DFT results

Formula, Symmetry, System, Theory, Remark, Result
Pa-3 PdSb2 (111)/R-3c FeBO3 (0001) interface, -, -, r²SCAN+rVV10, -, minimum interfacial distance 2.19 angstrom
rhombohedral Al4C3, R-3m, -, DFT-HSE06, -, computed minimum direct energy gap 2.90 eV
tetragonal Cd4S2SeTe, "I-4, #82", -, Stillinger-Weber (force field), -, single-crystal elastic constant C44 36.29 GPa; highest phonon frequency at q = 0 for the cell used in the calculation 360.6 cm^-1; Voigt-Reuss-Hill Poisson ratio ν_VRH 0.254; longitudinal sound velocity vl (polycrystalline) 4.221 km s⁻¹; shear sound speed (polycrystalline) 2.422 km s⁻¹; Debye temperature (elastic) 264.9 K
monoclinic TlCr2V3S8, "Cm, #8", -, DFT-r2SCAN, -, average Bader volume per Tl atom 27.9 Å³; average Bader volume per Cr atom 9.6 Å³; average Bader volume per V atom 9.5 Å³; average Bader volume per S atom 22.9 Å³
monoclinic WO2(TeO3), "Cc, #9", -, DFT-HSE06, -, ion-clamped dielectric constant 4.69; index of refraction (n) 2.17; birefringence magnitude 0.195; R (below Eg) 0.136; αe 13.0 Å³ per formula unit
alpha-GaN, -, V_Ga–Ca_Ga complex, DFT-HSE06, Ca_Ga–v_Ga(-4) may not be converged; Ca_Ga–v_Ga can rearrange into a lower defect, E_bind (positive if bound) for Ca_Ga′ + V_Ga′′′ -> (Ca_Ga-V_Ga)′′′′ -0.92 eV
P3121 GeO2 (10-10)/P63/mmc WSe2 (0001) interface, -, -, r²SCAN+rVV10, -, work of separation per unit area 0.26 J/m²; minimum interfacial distance 3.06 angstrom; dipole-induced potential shift at the interface 0.31 eV
tetragonal PrPdIn2, "I4mm, #107", -, DFT-r2SCAN, -, density of states at the Fermi energy 0.44 per eV per atom
4H-SiC, -, H_i–Sc_Si complex, DFT-r2SCAN, -, transition level (0/2-) above Ev 2.16 eV
orthorhombic Mg2BeS3, "Cmc21, #36", P_S, "the study of a defect (r²SCAN, against HSE06's band edges)", -, "energy of formation of the defect with the Fermi energy at the gap centre, in the growth limit that favours it 1.11 eV"
monoclinic La2NiPdCu, "P21/m, #11", -, DFT-r2SCAN, -, bulk elastic modulus 55 GPa
orthorhombic BaCaSi, "Pnma, #62", hole carriers, r²SCAN with spin–orbit coupling, "The undoped crystal's own electrons and holes change the coefficient by 10 μV/K or more up to 10¹⁹ per cm³ at 600 K and up to 10²⁰ at 900 K, and the second set's often at heavier doping and lower temperature too. Those values, of which some even have their sign reversed, hang on the gap, and on giving electrons and holes the same relaxation time. r2SCAN usually makes a gap too narrow. HSE06 gives these bands a gap of 0.68 eV", Seebeck coefficient at 900 K and a carrier concentration of 1e+18 cm⁻³ -162 μV/K; Seebeck coefficient at 900 K and a carrier concentration of 1e+20 cm⁻³ 311 μV/K; Seebeck coefficient at 900 K and a carrier concentration of 1e+21 cm⁻³ 161 μV/K
triclinic C12H16Cl4N2O6Pd, "P-1, #2", -, r²SCAN+rVV10, -, E above hull 150 meV/atom; cohesive energy of the solid 4.58 eV atom⁻¹; calculated density 2.01 g cm⁻³
BaRh2Ga2, I4/mmm, -, DFT-r2SCAN, -, average interband ε₂ between 800 and 2500 nm 35
monoclinic Cu2AgAu, "P2/m, #10", same cell size and shape as Pd2AgAu, SevenNet-0 (machine-learned potential), -, lowest optical-branch frequency at the BZ center (negative for an imaginary mode) 43.22 cm^-1
tetragonal HfTa2WO10, "P4mm, #99", applied [110]–[001] shear of +1.8%, DD-RSH-CAM, -, computed direct band gap 4.535 eV
Ruddlesden–Popper NaNdTiO4, "P4/nmm, #129", -, DFT-r2SCAN, -, electric field gradient Vzz at Na -0.41 ×10²¹ V/m²; electric field gradient asymmetry η at the sodium nucleus 0.00; Na quadrupolar coupling magnitude 1.03 MHz; highest pure quadrupole resonance frequency of sodium 0.516 MHz; electric field gradient Vzz at Ti 2.41 ×10²¹ V/m²; electric field gradient asymmetry η at the titanium nucleus 0.00
orthorhombic Ga2BAs3, "Imm2, #44", same cell size and shape as Ga2BP3, PET-MAD-S 1.6 (machine-learned potential), -, lowest optical-branch frequency at the BZ center (negative for an imaginary mode) 82.70 cm^-1
rhombohedral NdOF, -, -, DFT-r2SCAN, -, low-frequency dielectric constant 12
orthorhombic VFe2Sn2Pb, "Cmmm, #65", -, GAM, doubtful: it includes the strain energy of another functional's geometry, mixing energy relative to VFe2Sn3 and VFe2Pb3 in the Cmmm structure -7.549 meV/atom
orthorhombic CuAsTe2, "Pnma, #62", -, r²SCAN+rVV10, -, E_exfol 35.5 meV/Å^2; exfoliation energy per atom 121 meV/atom; monolayer density of states at the Fermi level 0.15 per eV per atom; band overlap energy of an isolated layer 0.03 eV; monolayer work function 4.61 eV
monoclinic Zn2Sn2AsBiSb2, "C2, #5", -, DFT-HSE06, doubtful: it includes the strain energy of another functional's geometry, formation energy -0.1 eV atom⁻¹
tetragonal Li2NiP2, "P4/mbm, #127", -, DFT-r2SCAN, -, electric field gradient asymmetry η at the phosphorus nucleus 0.57
orthorhombic CuAl5, "Cmcm, #63", -, "r²SCAN, for the best-conducting or the mean polarisation", -, lowest plasmon energy for the most conductive or the average polarisation 16.37 eV
orthorhombic Na2LiMnAs2, "Ibam, #72", -, "PBEsol+DMFT at 600 K with a fixed double counting, paramagnetic", -, "Eg (DMFT, paramagnetic) 0.0 eV; largest unscreened (instantaneous) local moment along one axis within DMFT 3.70 μB; DMFT local moment m_loc on long timescales 3.51 μB"
tetragonal Sr2Pt4Al3Si, "P-4m2, #115", -, DFT-r2SCAN, -, minimum Pt–Al interatomic distance 2.51 angstrom; minimum Pt–Si interatomic distance 2.51 angstrom; minimum Sr–Pt interatomic distance 3.32 angstrom
orthorhombic Zn2PdO4, "Imma, #74", hole carriers, HSE06 with spin–orbit coupling, -, peak thermoelectric power factor per relaxation time at 300 K 6.9 ×10¹⁰ W/(m K² s); peak thermoelectric power factor per relaxation time at 600 K 20 ×10¹⁰ W/(m K² s); peak thermoelectric power factor per relaxation time at 900 K 35 ×10¹⁰ W/(m K² s)
orthorhombic La2RhCu2, "Cmcm, #63", -, DFT-r2SCAN, -, bulk elastic modulus 75 GPa
orthorhombic LiO3, "Imm2, #44", -, DFT-r2SCAN, -, valence-band separation Ev1 − Ev2 within the VBM spin channel 0.64 eV
CuCoPu2O8, Cmmm, -, r²SCAN+U, -, valence-band separation Ev1 − Ev2 within the VBM spin channel 0.11 eV
TlNbSe3, P212121, "(001) surface, another cut", r²SCAN+rVV10, -, specific surface energy 0.4 J/m²
orthorhombic Ca2BiSb2, "Immm, #71", "(100) biaxial strain, ε = +2.4%", rev-vdW-DF2, -, electronic density of states near the Fermi level (within about 0.2 eV) 0.464 states/eV per atom; elastic strain energy 6.693 meV/atom; ⟨σ∥⟩ (tension positive) 1.328 GPa